Formula; Symmetry; Theory; Static permittivity
orthorhombic rhodium phosphate (RhPO4); Imma; DFT (r2SCAN); 6.8
monoclinic Mg2MnS6Sc2; C2/m; r2SCAN and HSE06; 18.0